Simulation summary

## yttrium rhodium phosphide YRh2P2 [No. 129]
DFT (LDA) results
volume of the conventional unit cell (Z = 2): 153.2 Å³

## ZrTeS4 [No. 10]
rev-vdW-DF2 results
volume of the conventional unit cell (Z = 1): 142.0 Å³

## NASICON-type Na4Zr2Si3O12
DFT (r2SCAN) results
volume of the conventional unit cell (hexagonal axes, Z = 6): 1620 Å³
volume per atom: 12.86 Å³

## TaNbCr2B4 [Cm]
DFT-PBEsol results
volume of the conventional unit cell: 311.6 Å³
number of formula units Z: 4

## Yb4As2O [I4/mmm]
hybrid DFT (HSE06) results
volume of the conventional unit cell (14 atoms): 304.3 Å³

## Rb2Co2PtS4 [Fmmm]
DFT (r2SCAN) results
volume of the conventional unit cell (Z = 4): 839.2 Å³

## Li-Ga compound LiGa2 [No. 191]
DFT-PBEsol results
volume of the conventional unit cell (Z = 1): 49.04 Å³

## calcium palladium phosphide CaPdP [No. 194]
DFT (r2SCAN) results
volume of the conventional unit cell: 119.4 Å³
number of atoms in the cell: 6
volume per atom: 19.90 Å³

## Ga2AsSb [No. 46]
DFT-PBE results
volume of the conventional unit cell (32 atoms): 859.3 Å³

## Si5C [No. 156]
vdW-DF results
volume of the conventional unit cell: 106.7 Å³
number of formula units Z: 1

## lithium nitride LiN3 [No. 166]
hybrid DFT (HSE06) results
volume of the conventional unit cell (hexagonal axes, 12 atoms): 134.0 Å³

## Ti-Re-Pt compound Ti5Re3Pt [No. 156]
DFT (LDA) results
volume of the conventional unit cell (9 atoms): 130.6 Å³

## CaZrO3 [P4mm]
DFT-PBEsol results
volume of the conventional unit cell (Z = 1): 70.15 Å³

## Au2CdGeTe4 [No. 38]
DFT (r2SCAN) results
volume of the conventional unit cell: 508.7 Å³
number of atoms in the cell: 16

## TaSeS [No. 10]
rVV10 results
volume of the conventional unit cell: 259.3 Å³
number of atoms in the cell: 12

## copper indium gallium oxide Cu2InGaO4 [No. 164]
DFT-PBEsol results
volume of the conventional unit cell (8 atoms): 98.11 Å³